Calculated properties

1. Sc3AuGa5 (space group P-62m): r²SCAN absorption of a small sphere in water (400 to 700 nm) 9.8 μm²/μm³, absorption of a small sphere in water (700 to 1350 nm) 3.6 μm²/μm³